According to r²SCAN, Zr3NbMoMnGe3 in Immm has a magnetic moment of 0.00 μB per atom.
At the HSE level, La2CoCuO6 in R-3, No. 148 shows a magnetic moment of 0.20 μB per atom.
At the r²SCAN level, Ni5Sb in Cmmm, No. 65 shows a magnetic moment of 0.25 μB per atom.
According to r²SCAN, Sc4Sb3 in I-43d, No. 220 has a magnetic moment of 0.42 μB per atom.
At the HSE12 level, Mn3Sn in Pm-3n, No. 223 (remark: not the ground state) shows a magnetic moment of 3.10 μB per atom.
At the r²SCAN level, Zr2Co2NiCuIn2 in P-4m2 shows a magnetic moment of 0.37 μB per atom.
At the r²SCAN level, SrAu3Al4 in P4/mmm shows a magnetic moment of 0.00 μB per atom.
At the r²SCAN level, ordered Ni3Sn0.75Si0.25 in P4/mmm, No. 123 shows a magnetic moment of 0.04 μB per atom.
According to r²SCAN, CaMnSe2 in R-3m has a magnetic moment of 0.00 μB per atom.
At the revTPSS level, eta-carbide-type Ti4Ni2O (remark: in its own antiferromagnetic order) shows a magnetic moment of 0.00 μB per atom.
According to r2SCAN+rVV10, TiAsTe in Immm, No. 71 has a magnetic moment of 0.00 μB per atom.
At the MS2 level, MnNiCl6 in P-31m shows a magnetic moment of 0.63 μB per atom.
According to r2SCANh, Ca7SbSi8Te8O48 in P1, No. 1 (remark: the magnetic order is undecided) has a magnetic moment of 0.01 μB per atom.
At the HISS level, the (001) surface of SbVO4 in P21/c, No. 14 (7.7-Å-thick slab) (remark: not the ground state) shows a magnetic moment of 0.11 μB per atom.
According to r2SCAN+rVV10, ZnNi3S4 in Cmc21, No. 36 has a magnetic moment of 0.00 μB per atom.
According to r²SCAN, Ca6N3ClF2 in P-3m1, No. 164 has a magnetic moment of 0.00 μB per atom.